Crystal & Space group & Functional & Volume of the conventional unit cell [Å³] & Number of atoms in the cell & Volume per atom [Å³] \\
\hline
B$_{2}$Mo & P6$_{3}$/mmc & GGA-PBE & 110.8 & 12 & 9.233 \\